Computed values

Compound  Space group  System  Functional  Remark  Result
Ge2LaSr  No. 26  -  r²SCAN  -  elastic stiffness C44 32.7 GPa; elastic stiffness C55 53.1 GPa; elastic stiffness C66 35.5 GPa
1L PbI2/AuAl2 (111) interface  -  -  r2SCAN+rVV10 with HSE06 band edges  this method failed a lab check: a barrier's change between two contacts, against spectra  ΦBp 2.729 eV
CuSn2Y2  No. 12  -  r²SCAN  -  density of states at the Fermi energy including spin-orbit interaction 0.42 per eV per atom
K2UMoO6  I4/mmm  -  r2SCAN+U  -  separation of the two highest valence bands in the VBM spin channel 0.00 eV
CaFNSr  No. 160  Li_{Ca}  DD-RSH-CAM  further charges may be stable  (0/−) thermodynamic transition level above the valence band edge 1.38 eV; (0/−) thermodynamic transition level below the conduction band edge 2.34 eV
Nb2PS10  P21212  Br on S's site, site 4c at 0.19 0.72 0.07, in the growth that favours it most  r2SCAN+rVV10 with HSE06 band edges  -  ΔEf(q = +1) with the Fermi energy at the VBM 1.31 eV; ΔEf(q = 0) with the Fermi energy at the VBM 1.95 eV; ΔEf(q = -1) with the Fermi energy at the VBM 2.69 eV
film of cubic Cu (100) on tetragonal BiOCl (001)  -  -  r2SCAN+rVV10  -  shortest nearest-neighbour distance across the interface 2.66 angstrom; interfacial dipole shift 0.137 eV
Pt5SiY  No. 123  -  r²SCAN  -  Im ε_inter at ħω = 0.5 eV 5.9; Im ε_inter at ħω = 0.75 eV 15; Im ε_inter at ħω = 1 eV 19; Im ε_inter at ħω = 1.25 eV 22; Im ε_inter at ħω = 1.5 eV 26; Im ε_inter at ħω = 2 eV 29
EuMg3N4Si  No. 88  -  r²SCAN  -  average atomic basin volume of europium from Bader analysis 18.4 Å^3; average atomic basin volume of magnesium from Bader analysis 5.2 Å^3; average atomic basin volume of silicon from Bader analysis 3.4 Å^3; average atomic basin volume of nitrogen from Bader analysis 18.6 Å^3
InPd3Sr3  No. 63  -  r²SCAN  -  elastic stiffness C44 20.5 GPa; elastic stiffness C55 21.8 GPa; elastic stiffness C66 23.6 GPa
BrHg2Tl  No. 63  -  r2SCAN+rVV10  -  theoretical band gap 0.0 eV
film of cubic ScAl3 (110) on cubic Sc4C3 (110)  -  -  r2SCAN+rVV10  -  shortest nearest-neighbour distance across the interface 1.94 angstrom
C2/m Ni3Sn4(001) on Pm-3m LuMg(100)  -  -  r2SCAN+rVV10  -  work of interfacial separation 2.71 J m-2; shortest nearest-neighbour distance across the interface 2.49 angstrom; work function of the film minus that of the substrate 1.22 eV
SmPoCl  P4/nmm  -  HSE06  4f levels left out  theoretical band gap 0.8 eV
AsIn4P2Sb  No. 156  -  PBEsol  -  lowest zone-center optical phonon frequency (negative if imaginary) 29.51 cm^-1
Al4CaRhSi2  No. 123  constrained to the SrRhAl4Si2 lattice  HSE12s  -  theoretical band gap 0.0 eV
In2LaMgZn  No. 119  -  r²SCAN  -  Mg NQCC (absolute value) 5.18 MHz; max. NQR freq. (Mg) 1.55 MHz; electric field gradient (EFG) Vzz at zinc nuclei -1.68 ×10²¹ V/m²; Zn-site field-gradient asymmetry parameter 0.00; Zn NQCC (absolute value) 4.96 MHz; max. NQR freq. (Zn) 1.49 MHz
VPd3  Pm-3m  neutral V vacancy, V-rich  r²SCAN  -  energy of formation 1.6 eV
TiZrCN  R3m  -  r²SCAN  -  phonon-induced electrical resistivity parallel to the basal plane at 300 K 16.15 uOhm cm; c-axis electron-phonon resistivity at 300 K 14.81 uOhm cm; electron-phonon interaction constant lambda 0.509; electron mean free path λ (300 K) 6.626 nm
NbV4Ni4P4  I4/m  -  r²SCAN  -  bulk modulus K 211 GPa
Nd2Zr2O7 (neodymium zirconate)  No. 227  at a temperature of 300 K  r²SCAN  -  median heat-carrier MFP 25 nm; median group velocity of heat-carrying phonons 3.4 km/s; median relaxation time τ of the heat carriers 5.5 ps
O11Sr3Te4  No. 2  -  r²SCAN  -  energy above hull (E_hull) 0.0 meV/atom; cohesion energy 4.50 eV per atom; density 5.22 g cm⁻³; formation energy E_f calculated with spin–orbit coupling (SOC) -1.951 eV per atom
chalcopyrite AsGa2P  No. 122  V_{As}  DD-RSH-CAM  further charges may be stable  (3+/+) thermodynamic transition level above the valence band edge 0.10 eV; (3+/+) thermodynamic transition level below the conduction band edge 2.03 eV; (+/−) thermodynamic transition level above the valence band edge 1.06 eV; (+/−) thermodynamic transition level below the conduction band edge 1.07 eV; (−/2−) thermodynamic transition level above the valence band edge 1.87 eV; (−/2−) thermodynamic transition level below the conduction band edge 0.26 eV
As3Ni2Ti4  No. 38  -  r²SCAN  -  Drude plasma frequency calculated with r2SCAN 1.88 eV; 300 K resistivity of 8-nm-wide square nanowires calculated with the r²SCAN functional 95.3 uOhm cm; phonon contribution to the resistivity at 77 K (Ziman formula, r2SCAN meta-GGA) 12.26 uOhm cm; Drude relaxation time at 300 K 13.99 fs; r2SCAN phonon-limited TCR at 300 K 0.379 % per K; resistivity anisotropy ρ_max/ρ_min (r2SCAN) 1.91
Ba2CoO4  Cmcm  -  r2SCAN+U shifted to the HSE06 gap  -  refractive index extrapolated to infinite wavelength 1.92; high-frequency relative permittivity 3.67; n(589 nm) 1.99; long-wavelength Δn 0.045; Δn at 589 nm 0.055; V-number 14
Ca2Co7P4  No. 31  -  r²SCAN  -  ΔHf -0.6 eV per atom
Co3CuPt4  No. 123  (110) surface, film 5.7 angstroms in thickness  HISS  doubtful: the cells may be in different spin or electronic states, so their differences needn't come from the stated change  net magnetic moment μ 1.1 μB/atom
LiPdH2F8  P-1  -  HSE06  -  theoretical band gap 1.6 eV
Ag2BaZn4  No. 139  -  r²SCAN  -  maximum ρλ over the transport axes 18.8 ×10⁻¹⁶ Ω m²
HfZrO4  Pc  Y on Zr's site next to Y on Zr's site, an ordered alloy  r²SCAN  the host may rearrange around Y_Zr–Y_Zr(+1); the host may rearrange around Y_Zr(+1)  pairing energy for Y_{Zr}⁰ + Y_{Zr}⁺ ⇌ (Y_{Zr}–Y_{Zr})⁺ (energy cost of separating the pair) 0.34 eV
AlB2AsPSb  Cm  -  PET-OMat-S (machine-learned potential)  -  bulk modulus K 93 GPa
Ni2Cu5Sn6Sb2  P-3m1  -  r²SCAN  -  theoretical band gap 0.0 eV